formula, functional, remark, result, expt.
WN(0001)/Rb2Te(111) interface, r2SCAN+rVV10, this method failed a lab check: work of separation, work of separation 0.703 J m⁻², -
Cu2S(102)/Sb2TeSe2(0001) interface, r2SCAN+rVV10, -, work of separation 0.47 J m⁻²; minimum distance across the interface d_min 2.66 Å, -
MgAg(111)/FeSn(0001) interface, r2SCAN+rVV10, -, work of separation 2.20 J m⁻²; minimum distance across the interface d_min 2.66 Å; ΔΦ (MgAg relative to FeSn) -0.92 eV, -
Ag3AsS3(11-20)/GeS2(001) interface, r2SCAN+rVV10, -, work of separation 0.33 J m⁻²; minimum distance across the interface d_min 2.60 Å; interface dipole (ID) 0.70 eV, -
HgIn(11-20)/BAs(110) interface, r2SCAN+rVV10, this method failed a lab check: work of separation, work of separation 1.18 J m⁻², -
Cr3C(010)/CoB(001) interface, r2SCAN+rVV10, -, work of separation 5.64 J m⁻²; minimum distance across the interface d_min 2.05 Å; ΔΦ (Cr3C relative to CoB) -0.58 eV, -
I4/m Zr5Te4(100) on F-43m CdSe(110), r2SCAN+rVV10, this method failed a lab check: work of separation, work of separation 0.281 J m⁻², -
P42/mnm TaO2(110) on P4/mmm FePd(100), r2SCAN+rVV10, -, work of separation 1.54 J m⁻²; minimum distance across the interface d_min 1.94 Å; ΔΦ (TaO2 relative to FePd) 0.52 eV, -
P63/mmc WSe2(0001) on Fm-3m Rb2S(111), r2SCAN+rVV10, -, work of separation 0.25 J m⁻²; minimum distance across the interface d_min 3.64 Å; interface dipole (ID) 1.17 eV, -
Bi(0001)/CeO2(111) interface, r2SCAN+rVV10, this method failed a lab check: a work of adhesion's change between two substrates, work of separation 0.39 J m⁻²; adhesion energy W_ad (capped at twice the metal's surface energy) 0.39 J m⁻², -
Pmc21 AlGaN2(010) [wurtzite (10-10)] on P2/c NiWO4(010), r2SCAN+rVV10, -, work of separation 1.93 J m⁻²; minimum distance across the interface d_min 1.98 Å; interface dipole (ID) 0.50 eV, -
BaZnF4(010)/cubic SrZrO3(110) interface, r2SCAN+rVV10, -, work of separation 0.93 J m⁻²; minimum distance across the interface d_min 2.32 Å; interface dipole (ID) -1.28 eV, -
AgAuF4(110)/BaNb2O6(010) interface, r2SCAN+rVV10, -, work of separation 0.948 J m⁻²; minimum distance across the interface d_min 2.27 Å; interface dipole (ID) -0.396 eV, -
"LaRh2(100)/Li2O(111) interface, coincidence cell 2", r2SCAN+rVV10, this method failed a lab check: work of separation, work of separation 0.945 J m⁻², -
Fm-3m K2Te(111) on P-3m1 ZrS2(0001), r2SCAN+rVV10, -, work of separation 0.298 J m⁻²; minimum distance across the interface d_min 3.09 Å; interface dipole (ID) -1.99 eV, -
Fm-3m Cs2PbCl6(110) on R3m GeTe(11-20), r2SCAN+rVV10, -, work of separation 0.68 J m⁻²; minimum distance across the interface d_min 2.31 Å; interface dipole (ID) 0.77 eV, -
P2/c InNbO4(110) on R-3m RbHoSe2(10-14), r2SCAN+rVV10, -, work of separation 0.700 J m⁻²; minimum distance across the interface d_min 2.22 Å; interface dipole (ID) 0.672 eV, -
CuPd(110)/VC(001) interface, r2SCAN+rVV10, -, work of separation 2.73 J m⁻²; adhesion energy W_ad (capped at twice the metal's surface energy) 2.73 J m⁻²; wetting angle θ 66 degrees; metal–substrate distance 2.04 Å, -
TiN(001) on AlF3(11−20) (rhombohedral trifluoride structure), r2SCAN+rVV10, this method failed a lab check: a work of adhesion's change between two substrates, work of separation 0.52 J m⁻²; adhesion energy W_ad (capped at twice the metal's surface energy) 0.52 J m⁻²; wetting angle θ 135 degrees, -
CuAl2(110)/PbO(100) interface, r2SCAN+rVV10, this method failed a lab check: work of separation, work of separation 0.64 J m⁻², -
PtO2(100)/SrMg2Bi2(10-11) interface, r2SCAN+rVV10, -, work of separation 3.47 J m⁻²; minimum distance across the interface d_min 1.95 Å; interface dipole (ID) 3.70 eV, -
Cs2P3(001)/hexagonal GaN(10-10) interface, r2SCAN+rVV10, -, work of separation 0.29 J m⁻²; minimum distance across the interface d_min 3.10 Å; interface dipole (ID) -1.89 eV, -
F-43m GaSb(110) on P63/m Si3N4(11-20), r2SCAN+rVV10, -, work of separation 1.46 J m⁻²; minimum distance across the interface d_min 1.97 Å; interface dipole (ID) -2.41 eV, -
YRh2(100)/Al(100) interface, r2SCAN+rVV10, -, work of separation 4.07 J m⁻²; minimum distance across the interface d_min 2.37 Å; ΔΦ (YRh2 relative to Al) 0.0475 eV, -
"PtCoO2(11-20)/hexagonal GaN(10-10) interface, coincidence cell 3", r2SCAN+rVV10, this method failed a lab check: work of separation, work of separation 1.82 J m⁻², -
Ti(0001)/CuAu3(111) interface, r2SCAN+rVV10, -, work of separation 4.35 J m⁻²; minimum distance across the interface d_min 2.76 Å; ΔΦ (Ti relative to CuAu3) -0.303 eV, -
TiC(100)/K2S3(110) interface, r2SCAN+rVV10, this method failed a lab check: work of separation, work of separation 0.43 J m⁻², -
Nb3B2(110)/Pd2Si(0001) interface, r2SCAN+rVV10, -, work of separation 3.96 J m⁻²; minimum distance across the interface d_min 2.16 Å; ΔΦ (Nb3B2 relative to Pd2Si) -0.92 eV, -
TaMoN(001)/NbFeSb(100) interface, r2SCAN+rVV10, this method failed a lab check: work of separation, work of separation 2.42 J m⁻², -
K2PtS2(001)/NaF(100) interface, r2SCAN+rVV10, -, work of separation 0.335 J m⁻²; minimum distance across the interface d_min 2.52 Å; interface dipole (ID) -0.699 eV, -
Sn(100) on SiC(10−10) (4H structure), r2SCAN+rVV10, this method failed its lab check, work of separation 2.25 J m⁻²; adhesion energy W_ad (capped at twice the metal's surface energy) 1.19 J m⁻²; wetting angle θ 0 degrees, "Sn on SiC: work of adhesion 0.145 J/m² (1323 K, liquid metal)"
"Ti2N(210)/Mg(0001) interface, coincidence cell 2", r2SCAN+rVV10, -, work of separation 2.47 J m⁻²; minimum distance across the interface d_min 2.17 Å; ΔΦ (Ti2N relative to Mg) 0.126 eV, -